Simulation summary

When AlAgP2Se6 [C2] is calculated with r2SCAN with spin–orbit coupling, the undoped conductivity over relaxation time (best conducting, 900 K) is 0.00072 ×10¹⁸ per Ω m s, the undoped conductivity over relaxation time (second, 900 K) is 0.00068 ×10¹⁸ per Ω m s and the undoped conductivity over relaxation time (third, 900 K) is 0.00022 ×10¹⁸ per Ω m s.
When a (10-10) slab of Al2W3Ti3 [R32] (4.1 Å film) is calculated with r2SCAN+SOC (remark: doubtful: it includes the strain energy of another functional's geometry), the surface energy is 2.29 J/m².
When InScCs2Te4 [Fddd] is calculated with r2SCAN+rVV10, the energy above hull is 67 meV/atom, the cohesive energy is 3.44 eV/atom, the density is 4.48 g/cm³ and the formation energy with spin-orbit coupling is -1.132 eV/atom.
When Bi2SrO4 [C2/m] is calculated with HSE06, the theoretical band gap is 3.71 eV.
We ran r2SCAN+rVV10 on VSr2S4 [Pnn2] and found that its theoretical least direct gap is 0.33 eV.
When a (101) slab of Mo4Nb [I4/m] (8.6 Å film) is calculated with rev-vdW-DF2, the density of states within about 0.2 eV of the Fermi level is 0.829 states/eV per atom.
We ran PBEsol on a (10-10) slab of La2CaTe3 [P-3m1] (3.9 Å film) and found that its surface energy is 0.94 J/m².
We ran r2SCAN with HSE06 band edges on a vacant In site (Va_In) in InGeO3 [P-31m] (remark: further charges may be stable) and found that its transition level above valence band (0/-1) is 1.14 eV, its transition level below conduction band (0/-1) is 1.59 eV, its transition level above valence band (-1/-3) is 1.47 eV and its transition level below conduction band (-1/-3) is 1.27 eV.
When U3SrBa4O12 [C2] is calculated with r2SCAN+U shifted to the HSE06 gap, the refractive index at 589 nm (perpendicular to the bc plane) is 2.01, the refractive index at 589 nm (along c) is 2.09 and the refractive index at 589 nm (along b) is 2.10.
We ran HSE06 with spin–orbit coupling on electrons as charge carriers in In2Se3 [P-3m1] and found that its Seebeck coefficient at 600 K (doping 1e+18 per cm³) is -434 μV/K, its Seebeck coefficient at 600 K (doping 1e+19 per cm³) is -313 μV/K and its Seebeck coefficient at 600 K (doping 1e+20 per cm³) is -137 μV/K.
When MgSiN2 [P-4m2] is calculated with r2SCAN, the volume is 10.5 Å³ per atom.
When TiPd2Pt [Cmcm] is calculated with r2SCAN, the mean interband ε2 from 800 to 2500 nm is 33.
When Bi3As [R3m] is calculated with r2SCAN+rVV10, the exfoliation energy is 34.4 meV/Å², the exfoliation energy is 140 meV/atom and the layer step in vacuum level is 0.34 eV.
We ran r2SCAN on Ag2S3 [Fdd2] and found that its volume is 23.6 Å³ per atom.
We ran r2SCAN on Sr2CuO2I [R-3m] and found that its electrons per atom (filled shells, Cu 3d) is 9.5, its band centre from the valence band top (filled shells, Cu 3d) is -1.26 eV, its electrons per atom (filled shells, O 2p) is 5.3, its band centre from the valence band top (filled shells, O 2p) is -2.57 eV, its electrons per atom (filled shells, I 5p) is 5.7 and its band centre from the valence band top (filled shells, I 5p) is -2.48 eV.
We ran r2SCAN+rVV10 on C5H4N2O5Pb [P2_1/c] and found that its bulk over shear modulus is 3.13, its longitudinal sound speed is 3.99 km/s, its transverse sound speed is 1.89 km/s, its mean sound speed is 2.12 km/s, its Debye temperature is 294 K and its minimum lattice thermal conductivity is 0.93 W/(m K).
When Mo on V's site in alpha-V2O5 [Pmmn] is calculated with HSE06 (remark: further charges may be stable), the zero phonon line (hole capture at charge 0) is 2.44 eV, the relaxation energy (hole capture at charge 0) is 0.79 eV, the mean phonon energy (hole capture at charge 0) is 93 meV, the lower bound on the Huang Rhys factor (hole capture at charge 0) is 8.5, the classical barrier to nonradiative capture (hole capture at charge 0) is 0.86 eV and the emission peak if radiative (hole capture at charge 0) is 1.65 eV.
We ran r2SCAN+U on IrAlMnO6 [P-31c] and found that its mean phonon frequency (Mn) is 276 cm-1, its mean phonon frequency (Al) is 395 cm-1, its mean phonon frequency (Ir) is 205 cm-1 and its mean phonon frequency (O) is 476 cm-1.
We ran r2SCAN, at 300 K with vibrations on Sc2Al [P63/mmc] and found that its volume at 300 K with vibrations by r2SCAN is 21.52 Å³ per atom.
When Ni7Y3Si4 [C2/m] is calculated with r2SCAN, the plasma frequency is 2.47 eV, the rms Fermi velocity is 2.56 ×10⁵ m/s, the resistivity times mean free path is 22.5 ×10⁻¹⁶ Ω m², the lowest plasma frequency is 2.00 eV, the highest plasma frequency is 2.98 eV and the resistivity times mean free path along best axis is 14.4 ×10⁻¹⁶ Ω m².
When ZnRuLa [P-62m] is calculated with r2SCAN, the states at the Fermi level is 0.62 per eV per atom.
We ran r2SCAN+U+rVV10 on MnCr2O8 [P-3] and found that its elastic constant (C15) is -1.8 GPa.
We ran r2SCAN on LiTlZnS2 [I-4m2] and found that its volume is 20.7 Å³ per atom.
When Sn2TiMg5 [C222] is calculated with r2SCAN, the lowest optical phonon at the zone centre (negative if imaginary) is 74.16 cm⁻¹.